DFT results

IrPdGeSi (Pmn21) | HISS+SOC | conventional cell volume (Z = 2): 118.2 Å³ | volume per atom: 14.77 Å³
Sc3Ag4 (I4/mmm, No. 139) | r²SCAN | volume of the unit cell: 272.6 Å³ | number of atoms in the cell: 14
WGaBr6 (F-43m, No. 216) | PET-MAD-S 1.6 (machine-learned potential) | cell volume V (Z = 4): 1046 Å³
LiHo2Al (Fm-3m) | r²SCAN | conventional cell volume: 378.9 Å³ | number of atoms in the cell: 16 | volume per atom: 23.68 Å³
ScGaZnO4 (R3m) | MS-PBEl | unit-cell volume (hexagonal axes, 21 atoms): 243.8 Å³
Ra2PoO4 (I4/mmm) | r²SCAN | cell volume V (Z = 2): 275.2 Å³ | volume per atom: 19.66 Å³
Cu6Ag4ZnCd (Amm2, No. 38) | MACE-MPA-0 (machine-learned potential) | cell volume V: 359.2 Å³ | number of atoms in the cell: 24 | volume per atom: 14.97 Å³
Ba2PtNiZn6 (Fm-3m) | SevenNet-l3i5 (machine-learned potential) | volume of the conventional unit cell: 917.7 Å³ | number of atoms in the cell: 40
RaPd2Cd2 (I4/mmm) | r²SCAN | volume of the unit cell: 246.8 Å³ | number of formula units Z: 2
ZnMnSn (P4/nmm) | AM05 (remark: not the ground state) | unit cell volume: 98.22 Å³ | number of atoms in the cell: 6
Zr2CN (C2/m, No. 12) | r²SCAN | unit cell volume (Z = 4): 201.3 Å³
Ti2ZrVGe2 (P-4m2, No. 115) | r²SCAN | unit cell volume: 100.7 Å³ | number of formula units Z: 1
LiAgO (F-43m, No. 216) | GGA-PBE | volume of the unit cell (12 atoms): 158.2 Å³
InGa3Se5 (P1, No. 1) | r²SCAN | cell volume V (Z = 2): 498.2 Å³
AgCuGa2Se4 (I-4, No. 82) | HSE06 | volume of the conventional unit cell: 377.9 Å³ | number of atoms in the cell: 16 | volume per atom: 23.62 Å³
Ti2C (P-62m) | MS-PBEl | unit cell volume (9 atoms): 105.0 Å³
Pt5Ru2Al7 (Cmmm, No. 65) | BEEF-vdW | unit-cell volume: 402.1 Å³ | number of formula units Z: 2
KZnB3O6 (P-1) | r²SCAN | cell volume V: 270.2 Å³ | number of formula units Z: 2 | volume per atom: 12.28 Å³
NbSSe (R3m) | LDA | volume of the unit cell (hexagonal axes, Z = 3): 172.7 Å³
In8Al4SbAs11 (Pm, No. 6) | r2SCAN+rVV10 | unit cell volume (Z = 1): 639.1 Å³ | volume per atom: 26.63 Å³
PbLu5Y6O18 (Pm) | r²SCAN | cell volume: 877.8 Å³ | number of formula units Z: 2
Th5OsAs4 (P4/nmm, No. 129) | GGA-PBE | unit cell volume: 536.8 Å³ | number of formula units Z: 2
Cr2Co3Ni3 (Pmmm) | r²SCAN | conventional cell volume: 88.48 Å³ | number of formula units Z: 1
YAsS (Pnma) | r²SCAN | unit cell volume: 250.2 Å³ | number of formula units Z: 4